{"compound": "calcite-type AlBO3", "space_group": "R-3c", "system": "ion: Cu, by: interstitial", "method": "the learned potential PET-MAD (on structures that it relaxed and DFT didn't)", "Cu interstitial migration barrier (MLIP) [eV]": 0.50, "ML-potential 3D percolation barrier for interstitial Cu migration [eV]": 1.13}